Task: estimate the r2SCAN+U result for LuMnO3 (space group Pnma).
Answer: avg. spin mag. moment per Mn (own + induced) 4 Bohr magnetons

Q: What does r2SCAN+rVV10 with HSE06 band edges give for a film of trigonal CaCd2As2 (0001) on hexagonal AcCl3 (10-10)?
A: The VBO (CaCd2As2 − AcCl3) is 3.78 eV and the CBO (CaCd2As2 − AcCl3) is -1.59 eV.

Task: estimate the r²SCAN result for YMg5 (space group P6/mmm).
Answer: interstitial electron count per f.u. 4.89

Q: What does r²SCAN give for K2CuF8 (space group C2/m)?
A: The magnitude of CQ(Cu) is 66.1 MHz and the max. NQR freq. (Cu) is 33.1 MHz.

Task: estimate the r2SCAN+rVV10 result for Mg2In3Bi2 (space group C2/m).
Answer: ρλ along the worst axis 23.5 ×10⁻¹⁶ Ω m²

Task: estimate the r2SCAN+rVV10 result for Fr2SnTeS2 (space group C2/m).
Answer: calculated direct band gap 2.03 eV, calculated electronic band gap Eg with SOC included 1.84 eV and calculated lowest direct energy gap with spin–orbit effects 1.97 eV

Task: estimate the r2SCAN+rVV10 result for Na12LiIn6 (space group R-3).
Answer: incompressibility 18 GPa

Task: estimate the r2SCAN+rVV10 result for C4H5F2NO2 (space group P21/c).
Answer: electron occupation of the 2p subshell per carbon atom 2.2, DOS-weighted average of E − E_VBM over occupied C 2p states -5.59 eV, electron occupation of the 1s subshell per hydrogen atom 0.6, DOS-weighted average of E − E_VBM over occupied H 1s states -5.19 eV, electron occupation of the 2p subshell per oxygen atom 4.5 and DOS-weighted average of E − E_VBM over occupied O 2p states -3.09 eV

Q: What does r²SCAN give for BiGa2S4 (space group P4/nnc) (at 600 K)?
A: The force from third-order IFCs as % of that from second-order IFCs at classical thermal displacements is 25, the 100 × τ_4ph⁻¹/τ_total⁻¹ for heat-carrying modes is 14 and the wave-like tunneling share of κL in percent is 10.

Q: What does r²SCAN give for LaInAl (space group Immm)?
A: The shear modulus μ is 43.7 GPa, the Young's modulus E is 105 GPa, the ν is 0.21, the volumetric mass density is 5.63 g/cc, the modulus of hydrostatic compression is 57.0 GPa and the universal elastic anisotropy index is 0.34.

Task: estimate the r²SCAN result for Sm4O4Se3 (space group Amm2) (at 300 K).
Answer: lattice component of thermal conductivity (κl) 5.1 W/(m·K), lattice thermal conductivity without isotope scattering 5.2 W/(m·K), lattice thermal conductivity at a grain size of 100 nm 3.6 W/(m·K), phononic thermal diffusivity 2.7 mm²/s, volumetric heat capacity at constant volume 1.89 MJ/(m³ K) and heat-capacity-weighted mean anharmonic linewidth relative to frequency (%) 1.4

Task: estimate the r2SCAN+U result for WO2F (space group Pc).
Answer: electron occupation of the 5d subshell per tungsten atom 3.2, DOS-weighted average of E − E_VBM over occupied W 5d states -5.46 eV, electron occupation of the 2p subshell per oxygen atom 4.8, DOS-weighted average of E − E_VBM over occupied O 2p states -5.06 eV, electron occupation of the 2p subshell per fluorine atom 5.6 and DOS-weighted average of E − E_VBM over occupied F 2p states -6.39 eV